Simulation summary

When Mo2WS6 (space group P3m1, no. 156) is calculated with r2SCAN+rVV10, the basal-plane hole effective mass is 0.78 m_e and the hole effective mass along the c axis is 1.2 m_e.
We ran r2SCAN+rVV10 on the (0001) surface plane of SnSb2Te4 (space group R-3m, no. 166) (Te termination above Sb) and found that its surface relaxation Δz of the outer Te atoms (relative to the slab center, outward positive) is -0.02 angstrom.
When Al3PdMg3Si2 (space group P-62m, no. 189) is calculated with DFT (r2SCAN), the plasma frequency ω_p is 4.37 eV, the rms band velocity at the Fermi level is 8.26 ×10⁵ m/s, the electrical resistivity times electron MFP is 22.3 ×10⁻¹⁶ Ω m², the min. plasma freq. is 3.91 eV, the maximum plasma frequency is 5.17 eV and the ρ × λ (best axis) is 17.8 ×10⁻¹⁶ Ω m².
When Ag2B2S2TeSe (space group C2, no. 5) is calculated with DFT (r2SCAN), the heat of formation is -0.17 eV/atom.
We ran r2SCAN+rVV10 on F-43m GaP(100) on P63mc ZnO(11-20) and found that its work of interfacial separation is 1.60 J/m2, its shortest interfacial contact distance is 1.89 angstrom and its interface dipole barrier is -0.427 eV.
We ran DFT (r2SCAN) on HfLaSbO6 (space group P312, no. 149) (600 K) and found that its lattice contribution to the thermal conductivity along a within one grain of size 100 nm is 2.7 W/(m K), its b-axis κ_ph within one 100 nm crystallite is 2.7 W/(m K) and its lattice contribution to the thermal conductivity along c within one grain of size 100 nm is 2.0 W/(m K).
We ran DFT (r2SCAN) on C6H14Cl4N4 (space group Pnnm) and found that its r2SCAN band gap without spin-orbit coupling is 4.07 eV.
When GaRuPuH2 (space group Cmcm, no. 63) is calculated with DFT (r2SCAN), the Fermi-level density of states g(E_F) in the presence of SOC is 0.48 per eV per atom.